formula; space group; case; functional; remark; result
La2Ni2Ge2C; C2/m; -; r2SCAN meta-GGA; -; "magnitude of the Ni quadrupole coupling constant 10.6 MHz; highest Ni NQR frequency 5.53 MHz; V_zz(Ge) 8.92 ×10²¹ V/m²; Ge-site field-gradient asymmetry parameter 0.53; magnitude of the Ge quadrupole coupling constant 42.3 MHz; highest Ge NQR frequency 6.89 MHz"
Ca2PdGa3Al4; P-4m2; -; r2SCAN meta-GGA; -; "average QTAIM charge of Ca 1.38 e; average QTAIM charge of Pd -1.86 e; average QTAIM charge of Ga -1.86 e; average QTAIM charge of Al 1.17 e"
tetragonal ZrGe2O6; No. 136; -; r2SCAN meta-GGA; -; magnetic moment per atom 0.00 μB/atom
La2Si3O9; P63/m; holes; HSE06 + spin-orbit coupling; -; "Seebeck coefficient S at T = 900 K and doping concentration 1e+18 cm⁻³ 790 μV/K; Seebeck coefficient S at T = 900 K and doping concentration 1e+19 cm⁻³ 592 μV/K; Seebeck coefficient S at T = 900 K and doping concentration 1e+20 cm⁻³ 394 μV/K; Seebeck coefficient S at T = 900 K and doping concentration 1e+21 cm⁻³ 194 μV/K"
LaCu4In; F-43m; -; r2SCAN meta-GGA; doubtful: the gap is so narrow that the bands may be crossed or inverted; theoretical minimum direct band gap 0.634 eV
MgZn3S2Se2; R3m; -; HSEsol; -; theoretical minimum direct band gap 0.910 eV
monoclinic Na2PbNiF6; No. 12; -; HSE06 hybrid DFT; -; "theoretical direct band gap 5.52 eV; theoretical band gap including spin-orbit coupling 5.21 eV"
Y4Ru2Zn2BC; P4/mmm; 1 + 1 superlattice; r2SCAN meta-GGA; -; "density ρ 6.044 g/cm³; avg. NN distance r_NN 2.402 Å; a 7.087 Å; c lattice constant 3.891 Å; average distance between C and its 2 nearest neighbours 1.945 Å; average distance between B and its 2 nearest neighbours 1.945 Å"